GGA-PBEsol gives V5CrFe4 (P4/mmm) (remark: doubtful: the run may have ended in a false, metastable or unconverged electronic or spin state) a net moment per formula unit of 1.45 μB.
r2SCAN+U+rVV10 gives Co(H2PO4)2·2H2O (P21/c) a total magnetic moment per formula unit of 0.00 Bohr magnetons.
r2SCAN+U predicts that KDy2NiO5 (Pnma) (remark: 4f moments left out; the magnetic order is undecided) has a total spin moment of 1.00 μB/formula unit.
PBE+U gives EuCrC3 (Pmma) (remark: another spin order may be lower) a magnetic moment of 6.95 μB per formula unit.
r2SCAN+U predicts that Cr2VMoO8 (Immm) (remark: the magnetic order is undecided) has a net magnetic moment of 7.00 μB per formula unit.
r²SCAN predicts that CaMnCoSi2 (I-4m2) has a total magnetic moment per formula unit of 2.43 μB.
rev-vdW-DF2 predicts that L12 ThRh3 has a magnetic moment per formula unit of 0.00 μB.
r2SCAN-L gives Rh8Fe (I4/mmm) a total magnetic moment per formula unit of 1.83 Bohr magnetons.
GGA-PBE predicts that Li2(N3)Cl (P4_2/mmc) has a total spin moment per formula unit of 0.00 μB.
r2SCAN+D4 predicts that (C5H10PN)(CH2PN) (P1) has a net moment per formula unit of 0.00 μB.
r²SCAN gives La2FeCo3 (Cm) a total spin moment per formula unit of 0.00 μB.
r²SCAN predicts that CsVSe2 (P-1) has a net moment per formula unit of 0.00 μB.
HSE12s gives CoPtCu12 (R-3) (remark: not the ground state) a total magnetic moment of 1.98 μB/formula unit.
GGA-PBEsol gives Rh6NiPt (Cmmm) (remark: another spin order may be lower) a net magnetic moment of 0.80 μB per formula unit.
r²SCAN predicts that La3Zn2 (I4/mmm) (remark: the magnetic order is undecided) has a magnetic moment of 0.52 μB/formula unit.
r2SCAN+rVV10 predicts that SnSiF (C2/m) has a net moment per formula unit of 0.00 μB.